r2SCAN predicts that IrTaO₄ (No. 109) has a vibrational entropy at 50 K of 7.2 J/(mol K), a vibrational entropy at 100 K of 27.6 J/(mol K), a vibrational entropy at 200 K of 72.0 J/(mol K), a vibrational entropy at 298 K of 111.0 J/(mol K), a vibrational entropy at 600 K of 198.6 J/(mol K) and a vibrational entropy at 1000 K of 270.6 J/(mol K).
r2SCAN predicts that ScInO3 (R-3) has a vibrational entropy at 50 K of 4.0 J/(mol K), a vibrational entropy at 100 K of 19.0 J/(mol K), a vibrational entropy at 200 K of 58.0 J/(mol K), a vibrational entropy at 298 K of 93.0 J/(mol K), a vibrational entropy at 600 K of 168.5 J/(mol K) and a vibrational entropy at 1000 K of 230.0 J/(mol K).
r²SCAN+rVV10 gives Sr₅Sn₂P₆ (No. 55) a vibrational entropy at 50 K of 48 J/(mol K), a vibrational entropy at 100 K of 152 J/(mol K), a vibrational entropy at 200 K of 324 J/(mol K), a vibrational entropy at 298 K of 441 J/(mol K), a vibrational entropy at 600 K of 659 J/(mol K) and a vibrational entropy at 1000 K of 823 J/(mol K).
r²SCAN+U predicts that BaMn(BO₃)₂ (No. 148) has a vibrational entropy at 50 K of 13 J/(mol K), a vibrational entropy at 100 K of 42 J/(mol K), a vibrational entropy at 200 K of 105 J/(mol K), a vibrational entropy at 298 K of 160 J/(mol K), a vibrational entropy at 600 K of 291 J/(mol K) and a vibrational entropy at 1000 K of 406 J/(mol K).
r²SCAN+U gives FeCrIrO6 (P-31c) a vibrational entropy at 50 K of 7.2 J/(mol K), a vibrational entropy at 100 K of 32.4 J/(mol K), a vibrational entropy at 200 K of 96.3 J/(mol K), a vibrational entropy at 298 K of 154.8 J/(mol K), a vibrational entropy at 600 K of 288.0 J/(mol K) and a vibrational entropy at 1000 K of 396.9 J/(mol K).
r2SCAN gives wurtz-stannite Cu₂CdSnS₄ a vibrational entropy at 50 K of 38.4 J/(mol K), a vibrational entropy at 100 K of 100.0 J/(mol K), a vibrational entropy at 200 K of 200.0 J/(mol K), a vibrational entropy at 298 K of 270.4 J/(mol K), a vibrational entropy at 600 K of 403.2 J/(mol K) and a vibrational entropy at 1000 K of 504.0 J/(mol K).
r2SCAN gives MgZnF₄ (No. 30) a vibrational entropy at 50 K of 6.0 J/(mol K), a vibrational entropy at 100 K of 28.2 J/(mol K), a vibrational entropy at 200 K of 82.8 J/(mol K), a vibrational entropy at 298 K of 129.0 J/(mol K), a vibrational entropy at 600 K of 223.8 J/(mol K) and a vibrational entropy at 1000 K of 297.6 J/(mol K).
r²SCAN+rVV10 gives Y₄OsBr₄ (No. 15) a vibrational entropy at 50 K of 46.8 J/(mol K), a vibrational entropy at 100 K of 137.7 J/(mol K), a vibrational entropy at 200 K of 270.9 J/(mol K), a vibrational entropy at 298 K of 356.4 J/(mol K), a vibrational entropy at 600 K of 510.3 J/(mol K) and a vibrational entropy at 1000 K of 624.6 J/(mol K).
r²SCAN+U gives Ba₂Ni(BO₃)₂ (No. 12) a vibrational entropy at 50 K of 20 J/(mol K), a vibrational entropy at 100 K of 65 J/(mol K), a vibrational entropy at 200 K of 153 J/(mol K), a vibrational entropy at 298 K of 223 J/(mol K), a vibrational entropy at 600 K of 375 J/(mol K) and a vibrational entropy at 1000 K of 504 J/(mol K).
r²SCAN+rVV10 gives KAmSe4 (P4/nbm) a vibrational entropy at 50 K of 39.0 J/(mol K), a vibrational entropy at 100 K of 104.4 J/(mol K), a vibrational entropy at 200 K of 193.8 J/(mol K), a vibrational entropy at 298 K of 250.8 J/(mol K), a vibrational entropy at 600 K of 353.4 J/(mol K) and a vibrational entropy at 1000 K of 429.6 J/(mol K).
r2SCAN predicts that Zr5Ni4Al (P4/m) has a vibrational entropy at 50 K of 31 J/(mol K), a vibrational entropy at 100 K of 111 J/(mol K), a vibrational entropy at 200 K of 247 J/(mol K), a vibrational entropy at 298 K of 338 J/(mol K), a vibrational entropy at 600 K of 507 J/(mol K) and a vibrational entropy at 1000 K of 634 J/(mol K).
When Zn2SiO4 (R-3) is measured, the standard entropy is 131 J/(mol K) (298 K). r2SCAN gives Zn₂SiO₄ phase III a vibrational entropy at 50 K of 9.1 J/(mol K), a vibrational entropy at 100 K of 33.6 J/(mol K), a vibrational entropy at 200 K of 84.7 J/(mol K), a vibrational entropy at 298 K of 128.1 J/(mol K), a vibrational entropy at 600 K of 226.8 J/(mol K) and a vibrational entropy at 1000 K of 310.1 J/(mol K).